Computed values

| formula | space group | case | functional | remark | result |
|---|---|---|---|---|---|
| SrNi4In | F-43m, cubic | - | r²SCAN | - | bulk elastic modulus 113 GPa |
| SrSn3Sb4 | Pnma, orthorhombic | neutral antimony vacancy defect, Wyckoff 4c, x = 0.07, y = 0.25, z = 0.97, antimony-rich | r2SCAN+rVV10 | - | ΔEf without atomic relaxation 1.74 eV |
| InAlSb2 | I-42d, tetragonal | carbon at the antimony position | r2SCAN+rVV10 with HSE06 band edges | - | (0/-) acceptor level above the valence band 0.03 eV; (0/-) acceptor level below the conduction band 1.30 eV |
| MgZnGeSiP4 | I-4, tetragonal | - | SevenNet-l3i5 (machine-learned potential) | - | isotropic shear modulus μ (Hill approximation) 29.09 GPa; Young's modulus E in the Hill approximation 76.66 GPa; C11 97.00 GPa; C12 56.79 GPa; C13 57.69 GPa; C33 92.81 GPa |
| In3AlP4 | P-43m | Al on In's site, in the growth that favours it most | r2SCAN with HSE06 band edges | - | formation energy (charge 0, Fermi level at VBM) 0.06 eV |
| Ba2BiFeO6 | Fm-3m, cubic | - | r2SCAN+U | - | mean Ba Bader volume 21.7 Å³; mean Bi Bader volume 12.1 Å³; mean Fe Bader volume 7.5 Å³; mean O Bader volume 13.0 Å³ |
| TiV15O24 | P1 | (010) surface, ending in half a plane of O over half a plane of V, half a plane of O, 2 O and TiV and, on the other side, ending in half a plane of O over half a plane of V, half a plane of O, 2 V, 2 O, 2 O, 2 V, 2 O, 2 V, 2 O, 2 O, 2 V, 2 O and 2 V | r²SCAN | - | mean specific surface energy 1.85 J m-2; isotropic part of the mean tensile surface stress -0.7 N/m |
| SrSmAlO4 | I4mm, tetragonal | - | r²SCAN | - | mass density 6.44 g/cm³; signed distance to the hull of all other phases (positive above) 8 meV per atom |
| Li2HfO3 | C2/c, monoclinic | nitrogen at the oxygen position, direct coordinates 0.25 0.25 0, Wyckoff symbol 4c | HSE | further charges may be stable | (3+/2+) triple donor level above the valence band 1.29 eV; (3+/2+) triple donor level below the conduction band 4.73 eV; (2+/0) transition level above the valence band 1.58 eV; (2+/0) transition level below the conduction band 4.43 eV; (0/-) acceptor level above the valence band 2.07 eV; (0/-) acceptor level below the conduction band 3.95 eV |
| In4(P2S6)3 | P2_1/c, monoclinic | (10-1) face, terminated by S (out of In2P2S6) over PS3 (out of InP2S6), InPS3 (out of InP2S6), In2P2S5 (out of In2P2S6) and InP2S6 | r2SCAN+rVV10 | - | vertical relaxation of surface sulfur (negative towards the centre of the slab) 0.37 Å |
| CaBi2B4O10 | P-1, triclinic | electron carriers | r2SCAN + SOC | - | 600 K Seebeck coefficient when doped to 1e+18 carriers per cubic centimeter -706 μV/K; 600 K Seebeck coefficient when doped to 1e+19 carriers per cubic centimeter -508 μV/K; 600 K Seebeck coefficient when doped to 1e+20 carriers per cubic centimeter -309 μV/K; 600 K Seebeck coefficient when doped to 1e+21 carriers per cubic centimeter -106 μV/K |
| Hf4AlC3 | P6_3/mmc, hexagonal | - | r²SCAN | - | RMS Fermi velocity vF,rms 6.25 10⁵ m/s; intraband plasma frequency for a-axis polarisation 3.90 eV; plasma energy along the b direction 3.90 eV; c-axis plasma frequency 1.90 eV |
| Ag3Mn4ZrO12 | Im-3, cubic | - | HSE | - | calculated spin-resolved band gap (one channel) 3.48 eV |
| V7Fe6B8 | P6/m, hexagonal | - | r²SCAN | - | max. atomic-sphere spin moment ms 1.64 μ_B |
| Cs2NdTbTe4 | P-3m1, trigonal | - | HSE | 4f levels left out | calculated minimum direct band gap 2.63 eV; calculated band gap with SOC 1.60 eV; calculated min. direct gap (incl. SOC) 2.45 eV |
| BaPb3O4 | P-62c | - | r²SCAN | - | formation energy -1.7 eV/atom |
| RaSn(BO3)2 | R-3, rhombohedral | - | r²SCAN | - | conduction-band effective mass parallel to the ab plane 0.48 m₀; effective electron mass in the c direction 1.1 m₀ |
| SrZrAs2 | R-3m, rhombohedral | - | r2SCAN+rVV10 | - | main component Vzz of the EFG tensor at Sr -1.42 ×10²¹ V/m²; EFG asymmetry parameter η at the Sr site 0.00; modulus of the strontium nuclear quadrupole coupling e²Qq/h 10.4 MHz; Sr NQR frequency ν_NQR (highest line) 1.74 MHz; main component Vzz of the EFG tensor at Zr -1.97 ×10²¹ V/m²; EFG asymmetry parameter η at the Zr site 0.00 |
| Tl2HgSnTe4 | I-42m, tetragonal | - | HSE | - | calculated minimum direct band gap 0.81 eV |
| Sc3Sb2Se | Immm | - | r2SCAN+rVV10 | - | formation energy -1.4 eV/atom |
| KPr(SO4)2 | P-1, triclinic | absolute temperature 300 K | r²SCAN | - | cutoff frequency for 50% of the phonon heat transport in 100 nm grains 53 1/cm; cutoff frequency for 90% of the phonon heat transport in 100 nm grains 186 1/cm |
| NaSiBO4 | P63 | - | r²SCAN | signs depend on the cell's orientation | ionic Pockels coefficient r13 -0.42 pm/V; ionic Pockels coefficient r51 -0.21 pm/V; ionic Pockels coefficient r41 0.09 pm/V; ionic Pockels coefficient r33 0.02 pm/V |
| Ca2Pd3Sn2 | R3m | - | HSE | - | formation energy -0.8 eV/atom |
| CsK2TlCl4 | P2/m, monoclinic | (001) in-plane biaxial strain of +2.4% | r²SCAN | - | a-axis length 8.114 Å; b-axis length 4.683 Å; c 7.858 Å; mass density 3.299 g/cm³; mean nearest-neighbour distance 3.209 Å; shortest Tl–neighbor distance in the first coordination shell 3.296 Å |